Ta2AuAl in I4/mmm, (112) surface, ending in Ta2AuAl over Ta2AuAl by r2SCAN → work function 4.62 eV
Ir5In3 in Cmmm, neutral Ir vacancy (site 2 of 3), 32-atom cell by HISS → density of states within about 0.4 eV of the Fermi level 0.466 states/eV per atom
tetragonal Sc$_2$MnFe$_5$B$_2$ in P4/mbm by r2SCAN → mean Bader basin volume (Sc) 9.8 Å³, mean Bader basin volume (Mn) 13.3 Å³, mean Bader basin volume (Fe) 13.3 Å³, mean Bader basin volume (B) 10.1 Å³
NaZn(BH4)3 in P21/c by r²SCAN shifted to the HSE06 gap → onset of direct absorption at 1 per μm 7.44 eV, calculated onset above band gap 0.36 eV, onset of direct absorption at 10 per μm 7.76 eV, direct absorption at 589 nm 0.00 per μm, efficiency of an ideal solar cell 0.5 μm thick by direct absorption 0.0 %
monoclinic CaNpCl$_6$ in C2/m by r²SCAN+rVV10 → distance to the next valence band of its spin 0.00 eV
tetragonal Cs$_4$Mn$_3$Cl$_{10}$ in I4/mmm by r²SCAN+U+rVV10 shifted to the HSE06 gap → onset of direct absorption at 1 per μm 5.68 eV, calculated onset above band gap 0.31 eV, onset of direct absorption at 10 per μm 5.78 eV, direct absorption at 589 nm 0.00 per μm, efficiency of an ideal solar cell 0.5 μm thick by direct absorption 0.0 %
hafnium oxide with a crystalline tungsten overlayer, with 4.5 interfacial O atoms per nm² by r²SCAN with HSE06 band edges (remark: a learned potential made the glass; doubtful) → hole barrier 3.851 eV
orthorhombic NaFeO$_2$ (sodium ferrite) in Pna2$_1$ by r²SCAN+U → distance to the next valence band of its spin 0.00 eV